First-principles data

r²SCAN predicts that triclinic Y$_{6}$Bi$_{17}$VO$_{36}$ (P1) (remark: with spin-orbit coupling) has an energy above the lowest-energy combination of other phases of 114 meV atom⁻¹.

r²SCAN+rVV10 gives monoclinic CsHf$_{8}$Nb$_{8}$Si$_{16}$Sb$_{9}$Te$_{7}$ (Cm) an energy above the lowest-energy combination of other phases of 50 meV atom⁻¹ and a total density of states (TDOS) at E$_{F}$ of 0.22 per eV per atom.

r²SCAN predicts that TaFeAl2 (P1) has an energy above the lowest-energy combination of other phases of 40 meV atom⁻¹.